Simulation summary

| Formula | Symmetry | Method | Result |
|---|---|---|---|
| trigonal Ba3 S9 Sn1 U2 | P-3m1 | r2SCAN+rVV10 | cell volume 413.9 Å³; number of atoms in the cell 15; volume per atom 27.59 Å³ |
| tetragonal C2 Hf3 V2 | I4/mmm | DFT-r2SCAN | volume of the conventional unit cell 208.5 Å³; number of atoms in the cell 14 |
| cubic As3 Ba4 | I-43d | DFT-r2SCAN | unit cell volume (28 atoms) 996.0 Å³; volume per atom 35.57 Å³ |
| B20 PtAl | - | HISS | conventional cell volume 114.6 Å³; number of atoms in the cell 8 |
| GaScB2N4 | P3m1 | rev-vdW-DF2 | unit cell volume 73.66 Å³; number of formula units Z 1 |
| tetragonal Ba2 F2 P1 Sb1 Zn2 | P4mm | PET-MAD-S 1.6 (machine-learned potential) | conventional cell volume 177.5 Å³; number of atoms in the cell 8; volume per atom 22.18 Å³ |
| orthorhombic Ga1 Ti5 | Cmmm | r2SCAN+SOC | conventional cell volume (12 atoms) 198.6 Å³ |
| B2AsP | P-4m2 | GFN1-xTB (tight binding) | unit cell volume (Z = 1) 50.13 Å³; volume per atom 12.53 Å³ |
| orthorhombic Hf1 O8 V3 | C222 | DFT-r2SCAN | unit cell volume 276.4 Å³; number of formula units Z 2 |
| InAl3N3As | R3m | DFT-r2SCAN | cell volume V (hexagonal axes) 343.0 Å³; number of formula units Z 3 |
| tetragonal S1 Se3 Ta4 Ti4 | I4mm | r2SCAN+D3(BJ)-ATM | unit-cell volume 433.7 Å³; number of atoms in the cell 24 |
| Pr5Co2Sb | I4/mcm | DFT-PBE | volume of the unit cell (Z = 4) 868.5 Å³; volume per atom 27.14 Å³ |
| Ba2ZrNbO6 | Fm-3m | DFT-PBEsol | cell volume 561.7 Å³; number of formula units Z 4; volume per atom 14.04 Å³ |
| monoclinic Bi2 Ga1 Mn1 O6 | Cm | r2SCAN+rVV10 | volume of the conventional unit cell (Z = 2) 256.2 Å³ |
| tetragonal Ga2 Se5 | I4/m | vdW-DF-cx | cell volume V (14 atoms) 334.0 Å³; volume per atom 23.86 Å³ |
| trigonal Ga2 N1 P1 | P3m1 | PBE+SOC | cell volume V 65.69 Å³; number of formula units Z 1; volume per atom 16.42 Å³ |
| tetragonal Fe3 Hf8 Ni1 | P422 | mBEEF | volume of the unit cell (Z = 1) 208.7 Å³ |
| Sr2CoN | P4/mmm | r2SCAN+rVV10 | unit cell volume 100.1 Å³; number of formula units Z 1 |
| defect chalcopyrite HgAl₂Se₄ | - | DFT-r2SCAN | cell volume (14 atoms) 365.3 Å³; volume per atom 26.09 Å³ |
| trigonal Fe1 Ir1 Ni2 | P-3m1 | PET-OMat-S (machine-learned potential) | unit-cell volume 49.21 Å³; number of formula units Z 1; volume per atom 12.30 Å³ |
| monoclinic Au3 Ca2 Ga1 | Cm | DFT-HSE06 | unit cell volume 266.4 Å³; number of atoms in the cell 12 |
| SnGe7 | Pmm2 | PET-OMat-S (machine-learned potential) | cell volume 203.6 Å³; number of formula units Z 1; volume per atom 25.45 Å³ |
| rhombohedral Fe2 Mn1 Ni1 | R-3m | SevenNet-0 (machine-learned potential) | cell volume (hexagonal axes, 12 atoms) 131.8 Å³; volume per atom 10.98 Å³ |
| orthorhombic Bi2 Mn2 O9 Sr3 | Fmm2 | DFT-r2SCAN | cell volume V (64 atoms) 924.2 Å³; volume per atom 14.44 Å³ |